With PBE, we obtain for wurtzite LiBr a cell volume V of 102.5 Å³ and a number of atoms in the cell of 4.
With r2SCAN, we obtain for InBSb2 (space group C222) a unit cell volume of 181.4 Å³ and a number of formula units Z of 2.
With r2SCAN, we obtain for Ti₄GaC₂S (space group P6̄m2, hexagonal) a unit cell volume (8 atoms) of 104.5 Å³.
With PET-OMAD-S (machine-learned potential), we obtain for Li₇BiO₆ (space group R3, rhombohedral) a unit cell volume (hexagonal axes, 42 atoms) of 412.7 Å³ and a volume per atom of 9.827 Å³.
With vdW-DF, we obtain for Cs₂Na₂SeTe (space group P4mm, tetragonal) a volume of the conventional unit cell (6 atoms) of 232.6 Å³.
With PET-OMat-S (machine-learned potential), we obtain for Mg2ScZrAu2Cu2 (space group P-4m2) a conventional cell volume (Z = 1) of 141.1 Å³.
With r2SCAN+rVV10, we obtain for La₆As₂TeS₃ (space group C2/m, monoclinic) a unit-cell volume of 671.3 Å³, a number of formula units Z of 2 and a volume per atom of 27.97 Å³.
With r2SCAN, we obtain for Ag2PdO2 (space group Immm) a volume of the conventional unit cell of 136.5 Å³ and a number of formula units Z of 2.
Calculations on CdAlPS (space group Pmn2₁, orthorhombic) with r2SCANh yield a volume of the conventional unit cell of 179.4 Å³ and a number of atoms in the cell of 8.
With r2SCAN, we obtain for Mg₂Bi₂AsP (space group C2, monoclinic) a unit-cell volume of 327.8 Å³, a number of formula units Z of 2 and a volume per atom of 27.32 Å³.
Calculations on BaSc8As4Se6 (space group P2/m) with PBEsol yield a unit-cell volume of 431.3 Å³ and a number of formula units Z of 1.
With PET-MAD-S 1.6 (machine-learned potential), we obtain for GaAlSeO6 (space group P-421m) a unit cell volume of 166.3 Å³, a number of atoms in the cell of 18 and a volume per atom of 9.241 Å³.